DFT results

r2SCAN predicts that Li5Zr4N7 (R3m) has a unit cell volume (hexagonal axes, 48 atoms) of 528.5 Å³.
r2SCAN predicts that MgCd3Te4 (P-4m2) has a cell volume of 279.3 Å³ and a number of formula units Z of 1.
r2SCAN+rVV10 gives PdGe2 (Pa-3) a cell volume of 220.8 Å³, a number of formula units Z of 4 and a volume per atom of 18.40 Å³.
r2SCAN+rVV10 predicts that Cd2Se3S (Pc) has a volume of the unit cell of 282.5 Å³ and a number of formula units Z of 2.
PBE predicts that AuNiO2 (P63/mmc) has a unit cell volume of 93.81 Å³ and a number of formula units Z of 2.
r2SCAN gives TmCuW2O8 (P2/c) a unit cell volume (Z = 2) of 286.8 Å³.
r2SCANh gives Ba3W2O9 (R-3c) a volume of the conventional unit cell (hexagonal axes) of 1245 Å³, a number of atoms in the cell of 84 and a volume per atom of 14.82 Å³.
PET-OMat-S (machine-learned potential) gives t-HfO2 a unit cell volume of 67.50 Å³, a number of formula units Z of 2 and a volume per atom of 11.25 Å³.
r2SCAN+rVV10 predicts that Ge3SiTe4 (Pmn21) has a volume of the conventional unit cell of 419.2 Å³, a number of atoms in the cell of 16 and a volume per atom of 26.20 Å³.
PET-MAD-S 1.6 (machine-learned potential) predicts that VWCN (R3m) has a conventional cell volume (hexagonal axes, 12 atoms) of 116.2 Å³ and a volume per atom of 9.686 Å³.
PBEsol predicts that OsTlO3 (R-3) has a volume of the conventional unit cell (hexagonal axes, Z = 6) of 488.2 Å³.
LDA predicts that NiZnSn2 (P-3m1) has a unit cell volume of 72.39 Å³ and a number of formula units Z of 1.
PET-OMat-S (machine-learned potential) predicts that ZnTe has a unit cell volume (Z = 4) of 236.4 Å³.
PET-OMAD-S (machine-learned potential) gives In2B3P5 (Imm2) a cell volume V of 315.6 Å³ and a number of atoms in the cell of 20.
PBEsol predicts that VFe2Co (P4/mmm) (remark: doubtful) has a cell volume V (Z = 1) of 44.58 Å³.
r2SCAN+D4 predicts that orthorhombic K3SbS4 has a conventional cell volume of 921.9 Å³ and a number of formula units Z of 4.